We ran rev-vdW-DF2 on a neutral Ir vacancy (site 3 of 3) in Ca$_{2}$Ir$_{5}$B$_{4}$ (space group Fmmm) (pure-element reservoirs, 44-atom supercell) (remark: doubtful: it includes the strain energy of another functional's geometry) and found that its formation energy is 2.98 eV.
When a neutral O vacancy in Ba$_{2}$NbO$_{4}$ (space group I4/mmm) (under oxygen-rich conditions) is calculated with r2SCAN, the formation energy is 6.29 eV.
When a neutral Sb vacancy in GeSb$_{2}$Te$_{4}$ (GST124) (space group R-3m) (pure-element reservoirs, 28-atom supercell) is calculated with r2SCAN, the formation energy is 0.37 eV.
We ran r2SCAN on a neutral B vacancy in TiB (titanium monoboride) (space group Pnma) (under boron-rich conditions) and found that its formation energy is 3.42 eV.
We ran PET-OMat-S (machine-learned potential) on a neutral C vacancy (next to 1 Mo, 3 Ta and 2 V) in Ta$_{4}$VMoC$_{4}$ (space group P-1) (pure-element reservoirs, 30-atom supercell) and found that its formation energy is 1.19 eV.
When a neutral N vacancy in Ca2ZnN2 (space group I4/mmm) (N-rich) is calculated with r2SCAN, the formation energy is 1.97 eV.
When a neutral Au vacancy in KAuSe2 (space group P4/mbm) (32-atom cell, from the pure elements) is calculated with LAK (remark: doubtful: it includes the strain energy of another functional's geometry), the formation energy is 1.80 eV.
We ran r2SCAN on a neutral S vacancy in Bi2O2S (space group Pnnm) (S-rich) and found that its formation energy is 2.09 eV.
We ran LDA on neutral In on the Cd site in spinel cadmium indium selenide (space group Fd-3m) (pure-element reservoirs, 28-atom supercell) (remark: doubtful: it includes the strain energy of another functional's geometry) and found that its formation energy is 0.20 eV.
When neutral Zn on the Mg site in ordered Mg$_{0.75}$Zn$_{0.25}$O (space group P-43m) (pure-element reservoirs, 32-atom supercell) is calculated with MACE-MPA-0+D3(BJ) (machine-learned potential), the formation energy is 2.46 eV.
We ran r2SCAN on a neutral Sm vacancy in SmCoGe (space group Pnma) (under samarium-rich conditions) and found that its formation energy is 3.07 eV.
When a neutral Sc vacancy in ScHfZr2 (space group P4/mmm) (32-atom cell, from the pure elements) is calculated with r2SCAN, the formation energy is 2.47 eV.
When a neutral Hf vacancy in pyrochlore lanthanum hafnate (space group Fd-3m) (under hafnium-rich conditions) is calculated with r2SCAN, the formation energy is 16.57 eV.
When a neutral Hf vacancy in Hf3Co2Si3 (space group Cmcm) (site 4c at 0 0.13 0.25, Hf-rich) is calculated with r2SCAN, the formation energy is 3.75 eV.
When a neutral O vacancy (site 2 of 4) in GdBiO$_{3}$ (space group Cm) (pure-element reservoirs, 30-atom supercell) is calculated with PBEsol, the formation energy is 4.28 eV.
We ran PET-OMAD-S (machine-learned potential) on neutral Pt on the Pd site (site 2 of 2) in PtPd$_{3}$Te$_{8}$ (space group C2/m) (pure-element reservoirs, 36-atom supercell) and found that its formation energy is -0.12 eV.
When a neutral Nb vacancy in Ta$_{4}$Nb$_{2}$C$_{3}$ (space group P31m) (pure-element reservoirs, 27-atom supercell) is calculated with r2SCAN, the formation energy is 5.04 eV.
When a neutral native Y interstitial in RbYIn$_{2}$Cl$_{6}$ (space group R3) (pure-element reservoirs, 30-atom supercell) is calculated with HSE06 (remark: doubtful: it includes the strain energy of another functional's geometry), the formation energy is 0.06 eV.
We ran r2SCAN on neutral Se on the S site (site 1 of 3) in ordered PbS$_{0.5}$Se$_{0.5}$ (space group Pm) (pure-element reservoirs, 24-atom supercell) and found that its formation energy is -0.03 eV.
We ran mBEEF on a neutral In vacancy (site 3 of 8) in In8Te3Se4S (space group P3m1) (48-atom cell, from the pure elements) (remark: doubtful: it includes the strain energy of another functional's geometry) and found that its formation energy is 2.91 eV.
We ran r2SCAN on a neutral N vacancy in Li$_{4}$MgZr$_{3}$N$_{6}$ (space group Cm) (under nitrogen-rich conditions) and found that its formation energy is 4.16 eV.
When a neutral sulfur self-interstitial in W₂VReS₈ (space group Pmm2, no. 25) (pure-element reservoirs, 24-atom supercell) is calculated with r2SCAN+D3(BJ) (remark: doubtful: the cells may differ in a second way, such as a distortion that only some of them made, so their differences needn't come from the stated change), the formation energy is 2.53 eV.
When a neutral Y vacancy in rock-salt yttrium nitride (under yttrium-rich conditions) is calculated with r2SCAN, the formation energy is 8.67 eV.
We ran HSE06 on a neutral Si vacancy in Y$_{2}$PtSi (space group Amm2) (pure-element reservoirs, 24-atom supercell) (remark: doubtful: it includes the strain energy of another functional's geometry) and found that its formation energy is 1.69 eV.